First-principles data

MACE-MPA-0 (machine-learned potential) predicts that TlLiCa3O4 (Cm) has a unit-cell volume (18 atoms) of 309.5 Å³.